Simulation summary

formula & space group & theory & result \\
\hline
cubic Pt2SiO4 & Fd-3m, no. 227 & PET-OMat-S (machine-learned potential) & unit cell volume 664.1 Å³; number of atoms in the cell 56 \\
tetragonal Pb2GeO4 & I4/mmm, no. 139 & r²SCAN & unit-cell volume 190.9 Å³; number of atoms in the cell 14 \\
orthorhombic Mg16O15 & Pmmm, no. 47 & r²SCAN & volume of the unit cell 340.4 Å³; number of atoms in the cell 31 \\
tetragonal Au5Hf3 & P4/mmm, no. 123 & r²SCAN & unit cell volume 149.0 Å³; number of atoms in the cell 8 \\
orthorhombic Al5N2As3 & Imm2, no. 44 & BEEF-vdW & unit cell volume 346.8 Å³; number of formula units Z 2 \\
rhombohedral Pt4Os & R-3m, no. 166 & r²SCAN & unit-cell volume (hexagonal axes) 225.2 Å³; number of formula units Z 3 \\
Cd3S2Se & P31m & GGA-PBEsol & unit cell volume 309.6 Å³; number of atoms in the cell 12; volume per atom 25.80 Å³ \\
Mn4Co & I4/mmm & r²SCAN & volume of the unit cell 134.9 Å³; number of atoms in the cell 10; volume per atom 13.49 Å³ \\
tetragonal Fe2La2GeSi & P4mm, no. 99 & r²SCAN & unit cell volume 126.7 Å³; number of formula units Z 1 \\
monoclinic GaCd2NaSe3S & Cm, no. 8 & r²SCAN & cell volume V (16 atoms) 429.3 Å³; volume per atom 26.83 Å³ \\
tetragonal CuBaGe3 & I4mm, no. 107 & rev-vdW-DF2 & unit cell volume (Z = 2) 223.3 Å³ \\
Sc2Ni & Fd-3m & r²SCAN+rVV10 & cell volume 1739 Å³; number of atoms in the cell 96; volume per atom 18.11 Å³ \\